Computed values

BaAgAuGeSe4 (C2), at 300 K / r²SCAN+rVV10 / frequency ω at which the normalized cumulative κL of 100 nm grains reaches 50%: 29 cm^-1 / frequency ω at which the normalized cumulative κL of 100 nm grains reaches 90%: 80 cm^-1
Al1 La2 O6 Sc1 (P2_1/c, No. 14), temperature: 600 K / r2SCAN / frequency ω at which the normalized cumulative κL of 100 nm grains reaches 50%: 81 cm^-1 / frequency ω at which the normalized cumulative κL of 100 nm grains reaches 90%: 431 cm^-1
F6 Ge1 Rb2 (P-3m1, No. 164), temperature: 300 K / r2SCAN / frequency ω at which the normalized cumulative κL of 100 nm grains reaches 50%: 55 cm^-1 / frequency ω at which the normalized cumulative κL of 100 nm grains reaches 90%: 346 cm^-1
ScAlO3 (R-3), at 300 K / r2SCAN / frequency ω at which the normalized cumulative κL of 100 nm grains reaches 50%: 146 cm^-1 / frequency ω at which the normalized cumulative κL of 100 nm grains reaches 90%: 374 cm^-1
F6 Mg1 Mn1 (R-3, No. 148), temperature: 600 K / r²SCAN+U / frequency ω at which the normalized cumulative κL of 100 nm grains reaches 50%: 81 cm^-1 / frequency ω at which the normalized cumulative κL of 100 nm grains reaches 90%: 335 cm^-1
Ba1 Cu1 S3 Y1 (Cmcm, No. 63), temperature: 300 K / r2SCAN / frequency ω at which the normalized cumulative κL of 100 nm grains reaches 50%: 71 cm^-1 / frequency ω at which the normalized cumulative κL of 100 nm grains reaches 90%: 155 cm^-1
Ga1 Mn1 S7 Sm3 (P6_3, No. 173), temperature: 600 K / r2SCAN / frequency ω at which the normalized cumulative κL of 100 nm grains reaches 50%: 38 cm^-1 / frequency ω at which the normalized cumulative κL of 100 nm grains reaches 90%: 94 cm^-1
Li5 O5 Ta1 (C2/m, No. 12), temperature: 300 K / r2SCAN / frequency ω at which the normalized cumulative κL of 100 nm grains reaches 50%: 95 cm^-1 / frequency ω at which the normalized cumulative κL of 100 nm grains reaches 90%: 335 cm^-1
Ga3 Ru1 (P4_2/mnm, No. 136), temperature: 300 K / r2SCAN / frequency ω at which the normalized cumulative κL of 100 nm grains reaches 50%: 77 cm^-1 / frequency ω at which the normalized cumulative κL of 100 nm grains reaches 90%: 197 cm^-1
α-quartz-type GaAsO4 (P3_121, No. 152), temperature: 600 K / r2SCAN / frequency ω at which the normalized cumulative κL of 100 nm grains reaches 50%: 53 cm^-1 / frequency ω at which the normalized cumulative κL of 100 nm grains reaches 90%: 145 cm^-1
B2 Ca2 O5 (P2_1/c, No. 14), temperature: 600 K / r2SCAN / frequency ω at which the normalized cumulative κL of 100 nm grains reaches 50%: 78 cm^-1 / frequency ω at which the normalized cumulative κL of 100 nm grains reaches 90%: 230 cm^-1
F6 Ge1 Zn1 (P-31c, No. 163), temperature: 300 K / r2SCAN / frequency ω at which the normalized cumulative κL of 100 nm grains reaches 50%: 72 cm^-1 / frequency ω at which the normalized cumulative κL of 100 nm grains reaches 90%: 206 cm^-1
Al2 Ca1 Ge2 O8 (P-3, No. 147), temperature: 300 K / r2SCAN / frequency ω at which the normalized cumulative κL of 100 nm grains reaches 50%: 86 cm^-1 / frequency ω at which the normalized cumulative κL of 100 nm grains reaches 90%: 265 cm^-1
Gd1 K1 S2 (R-3m, No. 166), temperature: 300 K / r²SCAN+rVV10 / frequency ω at which the normalized cumulative κL of 100 nm grains reaches 50%: 75 cm^-1 / frequency ω at which the normalized cumulative κL of 100 nm grains reaches 90%: 136 cm^-1
Bi4 Ca1 O13 Si3 (P6_3, No. 173), temperature: 300 K / r2SCAN / frequency ω at which the normalized cumulative κL of 100 nm grains reaches 50%: 44 cm^-1 / frequency ω at which the normalized cumulative κL of 100 nm grains reaches 90%: 366 cm^-1
CaMnSe2 (R-3m), at 300 K / r2SCAN / frequency ω at which the normalized cumulative κL of 100 nm grains reaches 50%: 86 cm^-1 / frequency ω at which the normalized cumulative κL of 100 nm grains reaches 90%: 150 cm^-1
Hg2CdTe2S (Cmc21), at 300 K / r²SCAN+rVV10 / frequency ω at which the normalized cumulative κL of 100 nm grains reaches 50%: 40 cm^-1 / frequency ω at which the normalized cumulative κL of 100 nm grains reaches 90%: 79 cm^-1
Cl3 Tc1 (C2/m, No. 12), temperature: 600 K / r²SCAN+rVV10 / frequency ω at which the normalized cumulative κL of 100 nm grains reaches 50%: 60 cm^-1 / frequency ω at which the normalized cumulative κL of 100 nm grains reaches 90%: 135 cm^-1
Ga2AlSb3 (I-4m2), at 300 K / r²SCAN+rVV10 / frequency ω at which the normalized cumulative κL of 100 nm grains reaches 50%: 60 cm^-1 / frequency ω at which the normalized cumulative κL of 100 nm grains reaches 90%: 115 cm^-1
ordered Ba0.25Ca0.75F2 (Pm-3m, No. 221), temperature: 300 K / r2SCAN / frequency ω at which the normalized cumulative κL of 100 nm grains reaches 50%: 73 cm^-1 / frequency ω at which the normalized cumulative κL of 100 nm grains reaches 90%: 216 cm^-1
La2 O5 Zr1 (Pnma, No. 62), temperature: 300 K / r2SCAN / frequency ω at which the normalized cumulative κL of 100 nm grains reaches 50%: 75 cm^-1 / frequency ω at which the normalized cumulative κL of 100 nm grains reaches 90%: 454 cm^-1
Ba1 O2 Zn1 (Pnma, No. 62), temperature: 300 K / r2SCAN / frequency ω at which the normalized cumulative κL of 100 nm grains reaches 50%: 65 cm^-1 / frequency ω at which the normalized cumulative κL of 100 nm grains reaches 90%: 136 cm^-1
Ba1 Li1 P1 (P6_3/mmc, No. 194), temperature: 300 K / r²SCAN+rVV10 / frequency ω at which the normalized cumulative κL of 100 nm grains reaches 50%: 58 cm^-1 / frequency ω at which the normalized cumulative κL of 100 nm grains reaches 90%: 185 cm^-1
ilmenite-type MnGeO3 (R-3, No. 148), temperature: 300 K / r²SCAN+U / frequency ω at which the normalized cumulative κL of 100 nm grains reaches 50%: 101 cm^-1 / frequency ω at which the normalized cumulative κL of 100 nm grains reaches 90%: 248 cm^-1
TiGe2O6 (C2/c), at 300 K / r2SCAN / frequency ω at which the normalized cumulative κL of 100 nm grains reaches 50%: 95 cm^-1 / frequency ω at which the normalized cumulative κL of 100 nm grains reaches 90%: 303 cm^-1
aurivilliusite (Hg2OI), temperature: 300 K / r²SCAN+rVV10 / frequency ω at which the normalized cumulative κL of 100 nm grains reaches 50%: 42 cm^-1 / frequency ω at which the normalized cumulative κL of 100 nm grains reaches 90%: 183 cm^-1
As6 Sn2 Sr5 (Pbam, No. 55), temperature: 600 K / r²SCAN+rVV10 / frequency ω at which the normalized cumulative κL of 100 nm grains reaches 50%: 46 cm^-1 / frequency ω at which the normalized cumulative κL of 100 nm grains reaches 90%: 106 cm^-1
Pb2BiAuTe2S3 (Pmmn), at 300 K / r²SCAN+rVV10 / frequency ω at which the normalized cumulative κL of 100 nm grains reaches 50%: 48 cm^-1 / frequency ω at which the normalized cumulative κL of 100 nm grains reaches 90%: 150 cm^-1
cubic BaCl2 (Fm-3m), at 300 K / r²SCAN+rVV10 / frequency ω at which the normalized cumulative κL of 100 nm grains reaches 50%: 60 cm^-1 / frequency ω at which the normalized cumulative κL of 100 nm grains reaches 90%: 143 cm^-1
ZnIn2VO6 (P1), at 300 K / r²SCAN+U / frequency ω at which the normalized cumulative κL of 100 nm grains reaches 50%: 71 cm^-1 / frequency ω at which the normalized cumulative κL of 100 nm grains reaches 90%: 184 cm^-1
Cr2 O4 Si1 (Fddd, No. 70), temperature: 300 K / r²SCAN+U / frequency ω at which the normalized cumulative κL of 100 nm grains reaches 50%: 116 cm^-1 / frequency ω at which the normalized cumulative κL of 100 nm grains reaches 90%: 237 cm^-1
Mg1 Mo1 O4 Sc1 (Imma, No. 74), temperature: 600 K / r²SCAN+U / frequency ω at which the normalized cumulative κL of 100 nm grains reaches 50%: 97 cm^-1 / frequency ω at which the normalized cumulative κL of 100 nm grains reaches 90%: 260 cm^-1